DFT results

We ran r2SCAN+SOC on free holes in AgMgInF6 (P4_2nm) (remark: The holes are so heavy that they may hop rather than move in bands, which the calculation assumes) and found that its highest power factor over relaxation time (300 K) is 25 ×10¹⁰ W/(m K² s), its highest power factor over relaxation time (600 K) is 24 ×10¹⁰ W/(m K² s) and its highest power factor over relaxation time (900 K) is 20 ×10¹⁰ W/(m K² s).
We ran r2SCAN+rVV10 on C40H18F10O8 (P-1) and found that its volume is 10 Å³/atom.
When Sr2Mg12Pt7 (P-6) (compare: elements) is calculated with BEEF-vdW, the formation energy in BEEF-vdW is -0.722 eV per atom and the spread of the formation energy over BEEF-vdW's ensemble is 0.195 eV per atom.
We ran r²SCAN on Sc11Ni4Ga9 (Cmmm) and found that its states at the Fermi level per eV per atom of its element (Sc 3d) is 0.67, its states at the Fermi level per eV per atom of its element (Ni 3d) is 0.25, its states at the Fermi level per eV per atom of its element (Ga 4s) is 0.026 and its states at the Fermi level per eV per atom of its element (Ga 4p) is 0.24.
We ran r²SCAN on Y6IrO12 (0001) (R-3) (terminated by 3 O, with 3 O and 3 Y beneath) and found that its surface energy is 0.9 J/m2.
When Sc4PtAl (F-43m) is calculated with r²SCAN, the shear modulus is 35.4 GPa, the Young's modulus is 93.2 GPa, the Poisson ratio is 0.32, the density is 5.22 g/cm³, the hydrostatic bulk modulus is 84.5 GPa and the universal anisotropy index is 0.05.
When TaGe2 on H-terminated diamond(111) is calculated with r2SCAN with HSE06 band edges (remark: this method failed its lab check), the electron barrier is 4.79 eV and the hole barrier is 0.51 eV.
When NiMnO2(OH) (Cmc21) is calculated with r2SCAN+U, the electron density of states mass is 2.3 m_e, the effective density of conduction states at 300 K is 9e+19 per cm³, the distance to the next conduction band of its spin is 0.03 eV, the hole mass is 2.7 m_e, the hole density of states mass is 6.3 m_e and the effective density of valence states at 300 K is 4e+20 per cm³.